Simulation summary

formula & symmetry & method & conventional cell volume (40 atoms) [Å³] & volume per atom [Å³] \\
\hline
KBC4N4 & I4_1/a, no. 88 & r²SCAN & 693.2 & 17.33 \\